Computed values

Compound & Theory & Remark & Result \\
\hline
bilayer of ZrTeSe$_4$ & r2SCAN+rVV10 & - & normal traction–separation stiffness 50.3 GPa/nm; tangential interface stiffness (K$_t$) 14.5 GPa/nm; vertical gap between the layers' outermost atomic centres 2.988 Å \\
bilayer AlO(OH) & r2SCAN+rVV10 & this method failed a lab check: normal stiffness & normal traction–separation stiffness 243 GPa/nm \\
bilayer of TaTe$_4$Cl & r2SCAN+rVV10 & - & normal traction–separation stiffness 48.7 GPa/nm; tangential interface stiffness (K$_t$) 15.5 GPa/nm; vertical gap between the layers' outermost atomic centres 2.047 Å \\
bilayer graphene & r2SCAN+rVV10 & - & normal traction–separation stiffness 107 GPa/nm; tangential interface stiffness (K$_t$) 12.6 GPa/nm; vertical gap between the layers' outermost atomic centres 3.38 Å \\